Na3Er(PO4)2 [C2/m]; r²SCAN; volume of the unit cell (28 atoms): 344.4 Å³
tetragonal YScInN3 [P4/nmm]; GGA-PBEsol; volume of the unit cell (Z = 2): 153.2 Å³; volume per atom: 12.76 Å³
orthorhombic HfTa2Co4Ge2Si2 [Immm]; GGA-PBEsol; volume of the unit cell: 292.9 Å³; number of atoms in the cell: 22
TlGa3AlAs5 [R3m]; GGA-PBEsol; volume of the unit cell (hexagonal axes, 30 atoms): 725.0 Å³
BaPbZr2O6 [Pmm2]; GGA-PBE; volume of the unit cell: 150.1 Å³; number of atoms in the cell: 10
triclinic C14H14Mn2N2O16P2 [P-1]; r2SCAN+rVV10; volume of the unit cell: 487.5 Å³; number of formula units Z: 1; volume per atom: 9.750 Å³
rocksaline MgMoN2; GGA-PBEsol; volume of the unit cell (8 atoms): 76.35 Å³
tetragonal Cs2TeO2F4 [I4/mmm]; TPSS; volume of the unit cell (Z = 2): 418.3 Å³